First-principles data

formula; space group; theory; result
Y4RhIr2; R-3m; r2SCAN; "unscreened plasma energy of free electrons 3.74 eV; least unscreened plasma energy over polarisations 3.66 eV; lowest plasmon 11.34 eV; plasmonic quality −ε1/ε2 at 633 nm 0.20; sunlight absorbed by an opaque piece 45 %; daylight through a 10 nm film 32 %"
Pt2BiTe; P-6m2; r2SCAN; "unscreened plasma energy of free electrons 5.35 eV; least unscreened plasma energy over polarisations 5.27 eV; plasmonic quality −ε1/ε2 at 633 nm 0.62; sunlight absorbed by an opaque piece 30 %; daylight through a 10 nm film 25 %"
SrRhCuZn; R3m; r2SCAN; "unscreened plasma energy of free electrons 4.64 eV; least unscreened plasma energy over polarisations 3.21 eV; lowest plasmon 6.29 eV; plasmonic quality −ε1/ε2 at 633 nm 0.21; sunlight absorbed by an opaque piece 43 %; daylight through a 10 nm film 34 %"
PdPtZn3; Cmcm; r2SCAN; "unscreened plasma energy of free electrons 6.87 eV; least unscreened plasma energy over polarisations 5.61 eV; plasmonic quality −ε1/ε2 at 633 nm 0.72; sunlight absorbed by an opaque piece 29 %; daylight through a 10 nm film 33 %; width of hyperbolic range 0.00 eV"
Ra4TeI5; Immm; r2SCAN+rVV10; "unscreened plasma energy of free electrons 1.67 eV; least unscreened plasma energy over polarisations 0.57 eV; lowest plasmon 0.96 eV; interband onset 1.08 eV; width of clear window above plasmon 0.12 eV; sunlight absorbed by an opaque piece 83 %"
LaMgRh4; F-43m; r2SCAN; "unscreened plasma energy of free electrons 4.12 eV; lowest plasmon 9.52 eV; plasmonic quality −ε1/ε2 at 633 nm 0.46; sunlight absorbed by an opaque piece 33 %; daylight through a 10 nm film 26 %; mean interband ε2 from 800 to 2500 nm 61"
SrLaTi2O6; I-42m; r2SCAN+U; "unscreened plasma energy of free electrons 2.66 eV; least unscreened plasma energy over polarisations 2.58 eV; lowest plasmon 1.22 eV; width of clear window above plasmon 2.98 eV; sunlight absorbed by an opaque piece 77 %; daylight through a 10 nm film 93 %"
Ti5MnCo4; P4/mmm; r2SCAN; "unscreened plasma energy of free electrons 3.69 eV; least unscreened plasma energy over polarisations 3.02 eV; lowest plasmon 15.93 eV; sunlight absorbed by an opaque piece 47 %; daylight through a 10 nm film 17 %; width of hyperbolic range 0.00 eV"
Ag2In2Ga; C2/m; r2SCAN; "unscreened plasma energy of free electrons 7.32 eV; least unscreened plasma energy over polarisations 6.99 eV; lowest plasmon 10.63 eV; plasmonic quality −ε1/ε2 at 633 nm 1.2; sunlight absorbed by an opaque piece 19 %; daylight through a 10 nm film 17 %"
NdOs2; P63/mmc; r2SCAN; "unscreened plasma energy of free electrons 3.94 eV; least unscreened plasma energy over polarisations 3.87 eV; lowest plasmon 14.93 eV; plasmonic quality −ε1/ε2 at 633 nm 0.13; sunlight absorbed by an opaque piece 36 %; daylight through a 10 nm film 15 %"
V5As; Cmmm; r2SCAN; "unscreened plasma energy of free electrons 3.31 eV; least unscreened plasma energy over polarisations 3.10 eV; lowest plasmon 21.14 eV; sunlight absorbed by an opaque piece 40 %; daylight through a 10 nm film 19 %; width of hyperbolic range 0.00 eV"
Ti2Ni2Pt; P4/mbm; r2SCAN; "unscreened plasma energy of free electrons 3.32 eV; least unscreened plasma energy over polarisations 2.31 eV; lowest plasmon 11.54 eV; sunlight absorbed by an opaque piece 42 %; daylight through a 10 nm film 19 %; width of hyperbolic range 0.00 eV"
Sc3PdAu2; P4/mmm; r2SCAN; "unscreened plasma energy of free electrons 5.47 eV; least unscreened plasma energy over polarisations 4.63 eV; lowest plasmon 11.76 eV; plasmonic quality −ε1/ε2 at 633 nm 0.78; sunlight absorbed by an opaque piece 38 %; daylight through a 10 nm film 63 %"
cubic Laves phase HoAl2; -; r2SCAN; "unscreened plasma energy of free electrons 3.82 eV; lowest plasmon 14.88 eV; sunlight absorbed by an opaque piece 40 %; daylight through a 10 nm film 13 %; mean interband ε2 from 800 to 2500 nm 32"
Ba2Pt2Ga; C2/c; r2SCAN; "unscreened plasma energy of free electrons 1.94 eV; least unscreened plasma energy over polarisations 1.53 eV; lowest plasmon 10.65 eV; plasmonic quality −ε1/ε2 at 633 nm 0.16; sunlight absorbed by an opaque piece 46 %; daylight through a 10 nm film 33 %"
SrPt2GaGe; P4/nmm; r2SCAN; "unscreened plasma energy of free electrons 4.63 eV; least unscreened plasma energy over polarisations 2.78 eV; lowest plasmon 12.80 eV; plasmonic quality −ε1/ε2 at 633 nm 0.77; sunlight absorbed by an opaque piece 33 %; daylight through a 10 nm film 35 %"